Calculated properties

* Ni2S2Te in P1: r²SCAN+rVV10 unit cell volume (80 atoms) 1447 Å³
* AcNaPb2S4 in Cccm: HSE06 unit cell volume (32 atoms) 857.4 Å³, volume per atom 26.79 Å³